| crystal | space group | theory | remark | result |
|---|---|---|---|---|
| Cd4TeSe3 | P-43m | Stillinger-Weber (force field) | - | unit-cell volume 233.5 Å³; number of formula units Z 1 |
| Ti2SiO6 | P42/mcm | r²SCAN | - | unit-cell volume 259.7 Å³; number of formula units Z 2; volume per atom 14.43 Å³ |
| LiScO2 (lithium scandate) | P-6m2 | LDA | - | cell volume 43.34 Å³; number of formula units Z 1; volume per atom 10.84 Å³ |
| Ti12Pt2Au4C9 | P-3m1 | r²SCAN | - | volume of the conventional unit cell (Z = 1) 337.5 Å³; volume per atom 12.50 Å³ |
| Na2La2V2SiO10 | I4/mmm | r²SCAN | - | unit cell volume (34 atoms) 390.0 Å³; volume per atom 11.47 Å³ |
| CaAu2 | I4/mmm | GGA-PBEsol | - | unit cell volume (6 atoms) 123.1 Å³; volume per atom 20.52 Å³ |
| Bi2Te3 | Cm | SevenNet-0+D3(BJ) (machine-learned potential) | - | cell volume (Z = 2) 337.5 Å³; volume per atom 33.75 Å³ |
| InAlP2 | P-4m2 | SevenNet-0 (machine-learned potential) | - | conventional cell volume 186.9 Å³; number of formula units Z 2 |
| Sc2InGaO6 | R3 | r²SCAN | - | unit cell volume (hexagonal axes) 345.7 Å³; number of formula units Z 3; volume per atom 11.52 Å³ |
| AuPd3 | Cmmm | r²SCAN | - | cell volume V 124.5 Å³; number of atoms in the cell 8 |
| TaGe2Sb | R3m | PET-OMat-S (machine-learned potential) | doubtful: it relaxed to a cell whose proportions differ from the given one's by over 8% | cell volume (hexagonal axes, Z = 3) 254.5 Å³ |
| ilmenite-type CuVO3 | R-3 | HSE | - | volume of the conventional unit cell (hexagonal axes, 30 atoms) 306.0 Å³ |
| In2TiBr6 | R-3 | r2SCAN+rVV10 | - | unit cell volume (hexagonal axes, Z = 3) 802.7 Å³ |
| ZrS2Br2 | C2/m | rVV10 | - | unit cell volume (Z = 4) 532.5 Å³ |
| LaZr2Al | Cmcm | r²SCAN | - | volume of the unit cell (16 atoms) 421.9 Å³ |
| CeZn2GaAl | Imm2 | GGA-PBEsol | - | unit cell volume 183.3 Å³; number of atoms in the cell 10 |
| Ir2PdZn3 | P4/mmm | HSE | - | unit cell volume 82.54 Å³; number of formula units Z 1; volume per atom 13.76 Å³ |
| L12 AuCu3 | - | GGA-PBE | - | cell volume V (Z = 1) 54.10 Å³ |
| fluorite-type platinum dialuminide | - | LDA | - | unit cell volume 201.1 Å³; number of atoms in the cell 12 |
| Ti3MoAl2C2 | P3m1 | GGA-PBEsol | - | volume of the conventional unit cell 107.0 Å³; number of formula units Z 1 |
| K8SrTe6 | I-42m | r2SCAN+rVV10 | - | unit cell volume 1118 Å³; number of atoms in the cell 30 |
| Ti4Pt4In2BiSb | I-4 | r²SCAN | - | conventional cell volume (24 atoms) 483.3 Å³ |
| ordered Hf0.25Zr0.75O2 | Pmmm | GGA-PBEsol | - | unit cell volume (12 atoms) 151.6 Å³ |
| Mg3InC | Pm-3m | r²SCAN | - | unit-cell volume 89.06 Å³; number of formula units Z 1 |